| Formula | Symmetry | measured | Functional | Result |
|---|---|---|---|---|
| MnZn2CdS4 | P3m1 | - | r2SCAN | crystallographic density D_x 4.12 g cm⁻³; E_compound − E_competing phases 30 meV atom⁻¹; cohesion energy 3.33 eV per atom |
| Li6PdBr8 | Pmmm | - | r2SCAN | crystallographic density D_x 3.78 g cm⁻³; E_compound − E_competing phases 38 meV atom⁻¹; cohesion energy 3.06 eV per atom |
| Mg4BaGeAs2 | R-3m | - | r2SCAN+rVV10 | crystallographic density D_x 3.84 g cm⁻³; E_compound − E_competing phases -1 meV atom⁻¹; cohesion energy 3.31 eV per atom |
| BiHgOBr | P4/nmm | - | r2SCAN+rVV10 | crystallographic density D_x 9.10 g cm⁻³; E_compound − E_competing phases 39 meV atom⁻¹; cohesion energy 2.84 eV per atom |
| Hf6Sc2Lu | Cm | - | r2SCAN | crystallographic density D_x 10.60 g cm⁻³; E_compound − E_competing phases 33 meV atom⁻¹; cohesion energy 5.59 eV per atom; total density of states (TDOS) at E_F 0.82 per eV per atom |
| MnSO4 | Fdd2 | MnSO4 (α, Cmcm): density = 3.46 g/cm³ (X-ray density, from lattice constants) | r2SCAN+U | crystallographic density D_x 3.17 g cm⁻³ |
| LaSrLiH6 | F-43m | - | r2SCAN | crystallographic density D_x 4.04 g cm⁻³; E_compound − E_competing phases 95 meV atom⁻¹; cohesion energy 2.91 eV per atom |
| Na2BeSbH | R3m | - | r2SCAN | crystallographic density D_x 3.03 g cm⁻³; E_compound − E_competing phases 66 meV atom⁻¹; cohesion energy 2.46 eV per atom |
| SbOI | P4/nmm | - | vdW-DF3-opt2 | crystallographic density D_x 6.33 g cm⁻³; E_compound − E_competing phases 17 meV atom⁻¹ |
| SrMgAsF | P4/nmm | - | r2SCAN | crystallographic density D_x 4.11 g cm⁻³; E_compound − E_competing phases 19 meV atom⁻¹; cohesion energy 4.11 eV per atom |
| LiTaFe2H6 | Fm-3m | - | r2SCAN | crystallographic density D_x 7.31 g cm⁻³; cohesion energy 3.30 eV per atom |
| monoclinic MnNiLa2O6 | - | - | r2SCAN+U | crystallographic density D_x 6.93 g cm⁻³; E_compound − E_competing phases -49 meV atom⁻¹ |
| Cu2LiO2 | Cmcm | - | r2SCAN | crystallographic density D_x 5.70 g cm⁻³; E_compound − E_competing phases 8 meV atom⁻¹; cohesion energy 4.11 eV per atom; total density of states (TDOS) at E_F 0.11 per eV per atom |
| La2NBr2 | R-3m | - | r2SCAN+rVV10 | crystallographic density D_x 5.72 g cm⁻³; cohesion energy 5.17 eV per atom; total density of states (TDOS) at E_F 0.38 per eV per atom |
| BeAl2S4 | I-42m | - | PBE | crystallographic density D_x 2.32 g cm⁻³; cohesion energy 4.33 eV per atom |
| CdTh3N | Pm-3m | - | PBEsol | crystallographic density D_x 11.33 g cm⁻³; total density of states (TDOS) at E_F 0.98 per eV per atom |